{"formula": "C9H6O7Sr", "sg": "P-1", "xc": "r2SCAN+rVV10", "ratio of bulk to shear moduli (K/G)": 2.04, "speed of longitudinal sound waves [km/s]": 4.43, "transverse sound velocity [km/s]": 2.41, "average sound speed v_avg [km/s]": 2.69, "Debye temperature [K]": 369, "glass limit of κ_lat [W m-1 K-1]": 1.1}
{"formula": "BaPtSn", "sg": "#198", "xc": "PBEsol", "average volume per atom [Å^3/atom]": 29.6}
{"formula": "B4BaPt4", "sg": "#87", "xc": "r²SCAN", "absolute value of the nuclear quadrupole coupling constant of boron [MHz]": 1.01, "highest pure quadrupole resonance frequency of boron [MHz]": 0.579}
{"formula": "Ga5AlP2As4", "sg": "R3", "case": "+2.4% uniaxial strain along [1-100]", "xc": "HSE06", "average volume per atom [Å^3/atom]": 22.4}
{"formula": "zinc-blende MgTe", "xc": "r2SCAN+rVV10 and r2SCAN", "maximum longitudinal piezoelectric stress coefficient [C/m2]": 0.17, "longitudinal piezoelectric d constant maximised over direction [pC/N]": 4.5, "largest piezoelectric shear constant d [pC/N]": 7.8, "magnitude of dh [pC/N]": 0.0, "highest longitudinal piezoelectric coefficient g [mV m/N]": 69.3, "highest electromechanical coupling constant K² (thickness mode) [%]": 0.7}
{"formula": "CuTi3", "sg": "#221", "xc": "r²SCAN", "crystallographic density Dx [g/cm³]": 5.527, "⟨dNN⟩ [angstrom]": 2.802, "lattice parameter a [angstrom]": 3.963, "average of the 12 shortest interatomic distances from the Ti site [angstrom]": 2.802}
{"formula": "ZrRuIrSn", "sg": "I-4m2", "xc": "r²SCAN", "mean interband ε″ (800–2500 nm)": 4.9}
{"formula": "B3P2Sb", "sg": "#156", "case": "(0001) plane strained biaxially by +1%", "xc": "PBE0", "computed min. direct gap [eV]": 2.914}